Calculated properties

At the r2SCAN level, tetragonal YAgCr2O8 in I-4, No. 82 (at 300 K) shows a lattice thermal conductivity (a) of 2.4 W/(m K), a lattice thermal conductivity (b) of 2.4 W/(m K) and a lattice thermal conductivity (c) of 1.7 W/(m K).
At the r2SCAN+rVV10 level, monoclinic Ge2SbS3 in P21/m, No. 11 (at 600 K) (remark: metallic, and in good metals electrons carry most of the heat; the lattice part leaves out scattering by electrons, so may be too high) shows a lattice thermal conductivity (b) of 2.4 W/(m K).
According to r2SCAN+rVV10, monoclinic InSbSe in Pm, No. 6 (at 600 K) has a lattice thermal conductivity (a) of 0.92 W/(m K), a lattice thermal conductivity (b) of 2.9 W/(m K) and a lattice thermal conductivity (c) of 0.46 W/(m K).
At the r2SCAN level, tetragonal BaAu2O4 in I41/a, No. 88 (at 600 K) shows a lattice thermal conductivity of 5.5 W/(m K), an isotopically pure lattice thermal conductivity of 5.5 W/(m K), a lattice thermal conductivity in 100 nm grains of 3.8 W/(m K), a lattice thermal diffusivity of 2.2 mm²/s, an isochoric heat capacity of 2.53 MJ/(m³ K) and a heat capacity weighted anharmonic linewidth percent of frequency of 3.4.
According to r2SCAN, monoclinic Gd3BiO3 in C2/m, No. 12 (at 600 K) has a lattice thermal conductivity (a) of 1.2 W/(m K), a lattice thermal conductivity (b) of 1.8 W/(m K) and a lattice thermal conductivity (c) of 1.0 W/(m K).
According to r2SCAN, monoclinic TcO2 in P21/c, No. 14 (at 300 K) has a lattice thermal conductivity of 30 W/(m K), an isotopically pure lattice thermal conductivity of 30 W/(m K), a lattice thermal conductivity in 100 nm grains of 16 W/(m K), a lattice thermal diffusivity of 11 mm²/s, an isochoric heat capacity of 2.78 MJ/(m³ K) and a heat capacity weighted anharmonic linewidth percent of frequency of 0.75.
According to r2SCAN+rVV10, trigonal Ca2Ga2Se2S3 in P-3m1, No. 164 (at 600 K) has a lattice thermal conductivity of 4.5 W/(m K), an isotopically pure lattice thermal conductivity of 4.5 W/(m K), a lattice thermal conductivity in 100 nm grains of 3.4 W/(m K), a lattice thermal diffusivity of 2.6 mm²/s, an isochoric heat capacity of 1.69 MJ/(m³ K) and a heat capacity weighted anharmonic linewidth percent of frequency of 2.5.
At the r2SCAN level, NiGe3P4 in I-42m (at 600 K) shows a lattice thermal conductivity (a) of 24 W/(m K), a lattice thermal conductivity (b) of 24 W/(m K) and a lattice thermal conductivity (c) of 21 W/(m K).
At the r2SCAN level, tetragonal BaZnPF in P4/nmm, No. 129 (at 300 K) shows a lattice thermal conductivity of 4.8 W/(m K), an isotopically pure lattice thermal conductivity of 4.9 W/(m K), a lattice thermal conductivity in 100 nm grains of 3.3 W/(m K), a lattice thermal diffusivity of 2.5 mm²/s, an isochoric heat capacity of 1.90 MJ/(m³ K) and a heat capacity weighted anharmonic linewidth percent of frequency of 2.5.
At the r2SCAN level, monoclinic LiBaBO3 in P21/c, No. 14 (at 300 K) shows a lattice thermal conductivity of 1.8 W/(m K), an isotopically pure lattice thermal conductivity of 1.8 W/(m K), a lattice thermal conductivity in 100 nm grains of 1.5 W/(m K), a lattice thermal diffusivity of 0.80 mm²/s and an isochoric heat capacity of 2.27 MJ/(m³ K).
According to r2SCAN, monoclinic CeTi2O6 in C2/c, No. 15 (at 300 K) has a lattice thermal conductivity of 3.0 W/(m K), an isotopically pure lattice thermal conductivity of 3.0 W/(m K), a lattice thermal conductivity in 100 nm grains of 2.5 W/(m K), a lattice thermal diffusivity of 1.1 mm²/s, an isochoric heat capacity of 2.71 MJ/(m³ K) and a heat capacity weighted anharmonic linewidth percent of frequency of 3.6.
At the r2SCAN level, tetragonal ZnAs2O4 in P42/mbc, No. 135 (at 300 K) shows a lattice thermal conductivity of 3.0 W/(m K), an isotopically pure lattice thermal conductivity of 3.0 W/(m K), a lattice thermal conductivity in 100 nm grains of 2.3 W/(m K), a lattice thermal diffusivity of 1.3 mm²/s, an isochoric heat capacity of 2.28 MJ/(m³ K) and a heat capacity weighted anharmonic linewidth percent of frequency of 3.3.
According to r2SCAN, orthorhombic CuRhSiS4 in Imma, No. 74 (at 600 K) has a lattice thermal conductivity (a) of 6.6 W/(m K), a lattice thermal conductivity (b) of 6.3 W/(m K) and a lattice thermal conductivity (c) of 6.5 W/(m K).
According to r2SCAN, tetragonal Ca4AsPO in I4mm, No. 107 (at 300 K) has a lattice thermal conductivity (a) of 2.3 W/(m K), a lattice thermal conductivity (b) of 2.3 W/(m K) and a lattice thermal conductivity (c) of 1.6 W/(m K).
At the r2SCAN level, trigonal SrAl2C2 in P-3m1, No. 164 (at 300 K) shows a lattice thermal conductivity (a) of 24 W/(m K), a lattice thermal conductivity (b) of 24 W/(m K) and a lattice thermal conductivity (c) of 14 W/(m K).
According to r2SCAN, monoclinic EuMoO4F in P21/c, No. 14 (at 600 K) has a lattice thermal conductivity of 1.3 W/(m K), an isotopically pure lattice thermal conductivity of 1.3 W/(m K), a lattice thermal conductivity in 100 nm grains of 1.2 W/(m K), a lattice thermal diffusivity of 0.51 mm²/s, an isochoric heat capacity of 2.62 MJ/(m³ K) and a heat capacity weighted anharmonic linewidth percent of frequency of 7.5.